{"formula": "trigonal BCTi2", "sg": "P-3m1", "xc": "PBEsol, quasi-harmonic to first order, at constant pressure", "heat capacity at constant pressure at 300 K by PBEsol [J/(mol K)]": 68.8}
{"formula": "cubic CrW3", "sg": "Fm-3m", "xc": "PET-OMAD-S (machine-learned potential)", "mean linear thermal expansion coefficient at 300 K [10⁻⁶/K]": 5.524, "mean Grüneisen parameter at 300 K": 1.752, "heat capacity at constant pressure at 300 K [J/(mol K)]": 94.72, "entropy at 298.15 K [J/(mol K)]": 126.56}
{"formula": "hexagonal OsSnZr", "sg": "P-62m", "case": "element: Sn", "xc": "PBEsol, harmonic, at constant volume", "harmonic heat capacity at 298 K by PBEsol [J/(mol K)]": 71.4}
{"formula": "NaYS2", "sg": "R-3m", "case": "at 2 GPa", "xc": "PET-OMAD-S (machine-learned potential)", "lowest optical phonon at the zone centre (negative if imaginary) [cm⁻¹]": 138.7, "mean linear thermal expansion coefficient at 300 K [10⁻⁶/K]": 6.612, "mean Grüneisen parameter at 300 K": 0.618, "heat capacity at constant pressure at 300 K [J/(mol K)]": 92.68, "entropy at 298.15 K [J/(mol K)]": 118.36}
{"formula": "NaNbO3", "sg": "R3c", "xc": "GGA-PBEsol", "mean linear thermal expansion coefficient at 300 K [10⁻⁶/K]": 8.746, "mean Grüneisen parameter at 300 K": 1.114, "heat capacity at constant pressure at 300 K [J/(mol K)]": 100.45, "entropy at 298.15 K [J/(mol K)]": 105.90, "observed": "NaNbO3 (rhombic, Pbcm): standard entropy 117 J/(mol K) (298 K)"}
{"formula": "hexagonal Pa3Ru3Th4", "sg": "P63mc", "xc": "PET-OMat, quasi-harmonic to first order, at constant pressure, on a structure that the potential relaxed and DFT didn't", "heat capacity at constant pressure at 300 K by a learned potential [J/(mol K)]": 250}
{"formula": "rhombohedral Li2O6TeTi", "sg": "R3", "xc": "a learned potential, harmonic, at constant volume, on a structure that the potential relaxed and DFT didn't", "harmonic heat capacity at 298 K by a learned potential [J/(mol K)]": 178}
{"formula": "Fe4(OH)F7", "sg": "P1", "xc": "harmonic phonons (r2SCAN+U, with PBEsol+U's Born charges)", "ratio of the lowest phonon gap's upper edge to its lower (1 if there is no gap) by r2SCAN+U": 1.02, "zero-point energy by r2SCAN+U [meV per atom]": 70.6, "vibrational entropy at 298 K by r2SCAN+U [J/(mol K)]": 286, "harmonic heat capacity at 298 K by r2SCAN+U [J/(mol K)]": 263}
{"formula": "monoclinic Ag2CsF7", "sg": "C2/c", "xc": "PBEsol, harmonic", "ratio of the lowest phonon gap's upper edge to its lower (1 if there is no gap) by PBEsol": 1.09, "zero-point energy by PBEsol [meV per atom]": 42.9, "vibrational entropy at 298 K by PBEsol [J/(mol K)]": 340}
{"formula": "AgFeOBr2", "sg": "P21/c", "xc": "a learned potential, harmonic, on a structure that the potential relaxed and DFT didn't", "ratio of the lowest phonon gap's upper edge to its lower (1 if there is no gap) by a learned potential": 1.02, "zero-point energy by a learned potential [meV per atom]": 35.0, "vibrational entropy at 298 K by a learned potential [J/(mol K)]": 196.0}
{"formula": "hcp Ti", "xc": "GGA-PBEsol", "lowest optical phonon at the zone centre (negative if imaginary) [cm⁻¹]": 126.7, "mean linear thermal expansion coefficient at 300 K [10⁻⁶/K]": 7.442, "mean Grüneisen parameter at 300 K": 1.104, "heat capacity at constant pressure at 300 K [J/(mol K)]": 24.31, "entropy at 298.15 K [J/(mol K)]": 31.73, "observed": "linear thermal expansion coefficient 8.41 10⁻⁶/K (α, 293 K), Grüneisen parameter 1.2, heat capacity 24.9 J/(mol K) (α, 298 K), standard entropy 30.63 J/(mol K) (298.15 K)"}
{"formula": "B2 RuSc", "xc": "PET-OMAD-S (machine-learned potential)", "mean linear thermal expansion coefficient at 300 K [10⁻⁶/K]": 8.963, "mean Grüneisen parameter at 300 K": 1.550, "heat capacity at constant pressure at 300 K [J/(mol K)]": 47.28, "entropy at 298.15 K [J/(mol K)]": 62.32}